Calculated properties

CaCdSn2Se4 (space group No. 10), indium substituting for cadmium
functional: r²SCAN+rVV10 with HSE06 band edges
donor level (+/0) above Ev: 0.27 eV
donor level (+/0) below Ec: 0.00 eV

diamond-cubic Ge (space group Fd-3m), Zn on Ge's site
functional: r²SCAN with HSE06 band edges
remark: further charges may be stable
double acceptor level (-/2-) above Ev: 0.26 eV
double acceptor level (-/2-) below Ec: 0.50 eV
lab value: Ge (Fd-3m): defect level above the valence band = 0.035 eV (for Zn, double acceptor, first level)

hexagonal antiperovskite Ba3SbN (space group No. 194), carbon substituting for antimony
functional: HSE
double donor level (2+/+) above Ev: 0.14 eV
double donor level (2+/+) below Ec: 1.30 eV
donor level (+/0) above Ev: 0.54 eV
donor level (+/0) below Ec: 0.89 eV
acceptor level (0/-) above Ev: 0.97 eV
acceptor level (0/-) below Ec: 0.46 eV

orthorhombic scandium tungstate, antisite scandium on the tungsten sublattice, site 8d at 0.14 0.4 0.38
functional: r²SCAN with HSE06 band edges
remark: further charges may be stable
double donor level (2+/+) above Ev: 2.08 eV
double donor level (2+/+) below Ec: 3.67 eV
donor level (+/0) above Ev: 2.15 eV
donor level (+/0) below Ec: 3.60 eV
acceptor level (0/-) above Ev: 3.05 eV
acceptor level (0/-) below Ec: 2.70 eV

strontium gallate (SrGa2O4) (space group No. 14), hydrogen in an interstitial position
functional: HSE
transition level (+/-) above Ev: 4.22 eV
transition level (+/-) below Ec: 0.71 eV

Ba2In5P5 (space group No. 62), sulfur substituting for phosphorus, site 4c at 0.38 0.25 0.51
functional: DD-RSH-CAM
donor level (+/0) above Ev: 0.81 eV
donor level (+/0) below Ec: 0.02 eV

cadmium telluride (CdTe), antisite cadmium on the tellurium sublattice
functional: r²SCAN+rVV10 with HSE06 band edges
remark: further charges may be stable
transition level (2+/0) above Ev: 0.87 eV
transition level (2+/0) below Ec: 0.71 eV

LaBiCu2O2Se2 (space group P4mm), La vacancy
functional: r²SCAN with HSE06 band edges
acceptor level (0/-) above Ev: 0.01 eV
acceptor level (0/-) below Ec: 1.00 eV
double acceptor level (-/2-) above Ev: 0.04 eV
double acceptor level (-/2-) below Ec: 0.97 eV
triple acceptor level (2-/3-) above Ev: 0.09 eV
triple acceptor level (2-/3-) below Ec: 0.92 eV